Computed values

According to r2SCAN+D3(BJ), TiRuSi in Pnma (-1% uniaxial strain along [010]) (remark: doubtful: the average over energy may be far from the value at the Fermi level itself, and can even change the other way) has a density of electronic states g(E) within roughly 0.4 eV on either side of the Fermi level of 0.458 states/eV per atom.

According to MVS, Zr5Se8 in R-3m has a density of electronic states g(E) within roughly 0.4 eV on either side of the Fermi level of 0.417 states/eV per atom.

According to HISS, Pt6Cu8SnPb in #2 has a density of electronic states g(E) within roughly 0.4 eV on either side of the Fermi level of 0.215 states/eV per atom.

According to BEEF-vdW, SrPdP in #198 has a density of electronic states g(E) within roughly 0.4 eV on either side of the Fermi level of 0.398 states/eV per atom.

According to HSE06 hybrid DFT, MgMn4Sn in #216 has a density of electronic states g(E) within roughly 0.4 eV on either side of the Fermi level of 0.807 states/eV per atom.

At the r2SCAN meta-GGA level, Ti2VTe4 in #2 shows a density of electronic states g(E) within roughly 0.4 eV on either side of the Fermi level of 0.422 states/eV per atom, a spin polarization P close to the Fermi level of 69.89 % and a largest local spin magnetic moment μ_spin of 2.522 μ_B.

At the HSE06 hybrid DFT level, a substitutional Zn impurity at the Al site in Ta3Ru4Al in #123 (1 of 4 replaced) shows a density of electronic states g(E) within roughly 0.4 eV on either side of the Fermi level of 0.392 states/eV per atom.

At the DFT-LDA level, HfZrNi2Au2Al2 in #156 (1/1 superlattice) shows a density of electronic states g(E) within roughly 0.4 eV on either side of the Fermi level of 0.479 states/eV per atom.

According to DFT (PBEsol), Fe2Co5Pd5 in #12 has a density of electronic states g(E) within roughly 0.4 eV on either side of the Fermi level of 0.960 states/eV per atom, a spin polarization P close to the Fermi level of -64.79 % and a largest local spin magnetic moment μ_spin of 2.961 μ_B.

At the r2SCAN meta-GGA level, Ti2RuRhCo2Al2 in #115 shows a density of electronic states g(E) within roughly 0.4 eV on either side of the Fermi level of 0.276 states/eV per atom, a spin polarization P close to the Fermi level of 90.16 % and a largest local spin magnetic moment μ_spin of 0.885 μ_B.

According to HSE06 hybrid DFT, Nb2PtNi in #139 has a density of electronic states g(E) within roughly 0.4 eV on either side of the Fermi level of 0.559 states/eV per atom.

At the r2SCAN meta-GGA level, MoP in Pnma shows a density of electronic states g(E) within roughly 0.4 eV on either side of the Fermi level of 0.536 states/eV per atom, a Voigt–Reuss–Hill shear modulus of 120.7 GPa, a VRH Young's modulus of 302.0 GPa, a Poisson's ratio νH in the Hill approximation of 0.251, an aggregate compressional wave velocity VP of 7.075 km s⁻¹ and a S-wave velocity of the polycrystalline material of 4.078 km s⁻¹.